{"compound": "GaIn2AlN4", "space_group": "P4/mmm", "method": "SevenNet-l3i5 (machine-learned potential)", "E_f [eV atom⁻¹]": 0.0}
{"compound": "Ga3O3(PO4)", "space_group": "R3m", "method": "r²SCAN", "remark": "signs depend on the cell's orientation", "d33 coefficient for second-harmonic generation [pm/V]": 0.28, "d31 coefficient for second-harmonic generation [pm/V]": -0.25, "d22 coefficient for second-harmonic generation [pm/V]": -0.14}